DFT results

At the DFT-r2SCAN level, Pa2AsS (P4/mmm, No. 123) (remark: the magnetic order is undecided) shows a magnetic moment of 0.8 μB/formula unit.

At the r2SCAN+rVV10 level, BaTl4Pb4 (I4/mmm, No. 139) shows a magnetic moment of 0.00 μB/formula unit.

At the DFT-r2SCAN level, NaCrTe2 (P63/mmc, No. 194) shows a magnetic moment of 0.00 μB/formula unit.

According to DFT-r2SCAN, Ba4CoS5 (P4/nmm) has a magnetic moment of 0.00 μB/formula unit.

According to r2SCAN+rVV10, MgMn6Sn6 (P6/mmm, No. 191) (remark: other calculations of this phase find no net moment) has a magnetic moment of 20.46 μB/formula unit.

According to DFT-r2SCAN, KAsF6 (R-3) has a magnetic moment of 0.00 μB/formula unit.

At the DFT-r2SCAN level, Bi2FeGaO6 (R3) shows a magnetic moment of 0.00 μB/formula unit.

According to r2SCAN+rVV10, Y3ZrN4 (Cmmm, No. 65) has a magnetic moment of 0.00 μB/formula unit.

According to r2SCAN+U, CoAl4B2O10 (P21/c, No. 14) has a magnetic moment of 3.00 μB/formula unit.

At the DFT-r2SCAN level, Sc2Hf2Zr (R-3m) shows a magnetic moment of 0.00 μB/formula unit.

According to DFT-r2SCAN, Ti2RuSi (Cmcm, No. 63) has a magnetic moment of 0.00 μB/formula unit.

According to r2SCAN+rVV10, CdMnTe2 (I-42d, No. 122) has a magnetic moment of 0.00 μB/formula unit.

According to DFT-r2SCAN, Pr2ZnSb4 (P-4m2, No. 115) (remark: 4f moments left out) has a magnetic moment of 0.00 μB/formula unit.

According to DFT-r2SCAN, CsBiSiS4 (P21/c) has a magnetic moment of 0.00 μB/formula unit.

At the DFT-r2SCAN level, Sc3Pt2In3 (Cmcm) shows a magnetic moment of 0.00 μB/formula unit.

According to DFT-r2SCAN, Cs4Sn2Bi3As (Cm, No. 8) has a magnetic moment of 0.00 μB/formula unit.

According to DFT-r2SCAN, YCrB4-type TmAlB4 (remark: 4f moments left out) has a magnetic moment of 0.00 μB/formula unit.

According to DFT-PBE, ScO2H (R-3m, No. 166) has a magnetic moment of 0.00 μB/formula unit.

At the PBE+U level, LiV4Fe3O12 (R-3, No. 148) (remark: another spin order may be lower) shows a magnetic moment of 15.0 μB/formula unit.

At the r2SCAN+rVV10 level, lithium tetrachlorogallate (LiGaCl4) (P21/c, No. 14) shows a magnetic moment of 0.00 μB/formula unit.

At the PBE+U level, Sb2V2O7 (Imma, No. 74) shows a magnetic moment of 0.00 μB/formula unit.

At the DFT-r2SCAN level, SrLaFeSnO6 (Pc) (remark: not the ground state) shows a magnetic moment of 5.0 μB/formula unit.

At the mTASK level, SrV2MoO8 (C2/m) (remark: another spin order may be lower) shows a magnetic moment of 2.00 μB/formula unit.

At the DFT-PBEsol level, MnBiSbO6 (P312, No. 149) (remark: other calculations of this phase find no net moment) shows a magnetic moment of 3.09 μB/formula unit.